formula & space group & system & theory & result \\
\hline
Tl2BaO2 & R-3m & - & r2SCAN+rVV10 & elastic constant (C11) 69.4 GPa; elastic constant (C12) 44.0 GPa; elastic constant (C13) 24.5 GPa; elastic constant (C33) 41.9 GPa; elastic constant (C44) 19.4 GPa; elastic constant (C14) -4.2 GPa \\
In2SnSTe2 & P3m1 & - & SG4 & formation energy -0.3 eV/atom \\
Hf4TiN5 & I4/m & (110) surface plane, d_slab = 5.0 Å & r2SCAN+D3(BJ) & calculated band gap 0.0 eV \\
Pa-3 PtP2(110) on I-42d CuGaS2(101) & - & - & r2SCAN+rVV10 with HSE06 band edges & valence offset (film less substrate) 0.182 eV; conduction offset (film less substrate) -0.244 eV \\